First-principles data

rSCAN gives NbPdGe in P63/mmc a cell volume V (Z = 2) of 94.71 Å³.
PBE+D3 predicts that cubic rubidium hexabromostannate has a conventional cell volume (Z = 4) of 1277 Å³.
GGA-PBE gives C1 O4 Si1 in P-6m2 a volume of the conventional unit cell of 163.0 Å³, a number of formula units Z of 2 and a volume per atom of 13.58 Å³.
r²SCAN gives Pd1 Pt1 Sb2 in P-3m1 a volume of the conventional unit cell (Z = 1) of 83.12 Å³.
r²SCAN gives Cr1 Ga2 N2 V3 in P3m1 a cell volume V (8 atoms) of 93.36 Å³.
PET-MAD-S 1.6 (machine-learned potential) gives Al3 Cu2 Ir1 in Cmmm a volume of the unit cell of 157.3 Å³, a number of atoms in the cell of 12 and a volume per atom of 13.11 Å³.
HISS gives Al1 Ce2 O6 Ti1 in R-3 a unit cell volume (hexagonal axes) of 342.8 Å³, a number of formula units Z of 3 and a volume per atom of 11.43 Å³.
AM05 predicts that Au2Cu3In in P-62m has a conventional cell volume of 91.31 Å³, a number of formula units Z of 1 and a volume per atom of 15.22 Å³.
DFT-LDA predicts that Ga1 Ge1 H1 Sr1 in P3m1 has a unit cell volume of 71.92 Å³ and a number of atoms in the cell of 4.
GGA-PBEsol gives K2 Li2 S1 Se1 in Imma a unit cell volume (24 atoms) of 538.7 Å³.
r²SCAN gives Co2 Ga3 La3 in C2/m a unit-cell volume (16 atoms) of 349.8 Å³.
HSE12 gives Cu1 S3 Sr2 in Immm a cell volume V (12 atoms) of 282.9 Å³.
PET-OMAD-S (machine-learned potential) predicts that In7AlSb8 in Pmm2 has a conventional cell volume of 418.8 Å³, a number of formula units Z of 1 and a volume per atom of 26.17 Å³.
GGA-PBE predicts that VAg3 in Pm-3m has a cell volume V (Z = 1) of 70.48 Å³.
GGA-PBEsol predicts that ordered Ga0.5Al0.5Sb in I-42d has a cell volume V (16 atoms) of 461.8 Å³.
r²SCAN gives SrSn3O4 in P-62c a volume of the conventional unit cell of 291.0 Å³ and a number of formula units Z of 2.